{"formula": "PbSnLa4O10", "sg": "#10", "xc": "DFT-HSE06", "cell volume [Å³]": 220.3, "number of formula units Z": 1, "volume per atom [Å³]": 13.77}
{"formula": "Zn3SeTe2", "sg": "#25", "xc": "Stillinger-Weber (force field)", "volume of the conventional unit cell [Å³]": 317.7, "number of formula units Z": 2}